DFT results

## tetragonal ZnNi₂O₄ (I4₁/a)
r2SCAN+U results
E_above_hull: 0.0 meV atom⁻¹
mass per unit volume: 5.95 g/cm^3

## orthorhombic RbKPt₂O₄ (Amm2)
r2SCAN results
E_above_hull: 33 meV atom⁻¹
cohesion energy: 4.09 eV atom⁻¹
mass per unit volume: 5.80 g/cm^3
spin-orbit-corrected formation energy per atom: -1.057 eV atom⁻¹